First-principles data

trigonal GaIn2B3Sb6 [P3m1, No. 156]
functional: PET-MAD-S 1.6 (machine-learned potential)
cell volume V: 296.1 Å³
number of formula units Z: 1

rock-salt InN [Fm-3m]
functional: r2SCAN+D3(BJ)
cell volume V (8 atoms): 100.3 Å³